cubic ordered W0.5Mo0.5 (Fd-3m), T/K = 300 by r²SCAN → heat-carrier mean free path (median) 79 nm, median heat-carrier speed 2.9 km s⁻¹, median relaxation time τ of the heat carriers 34 ps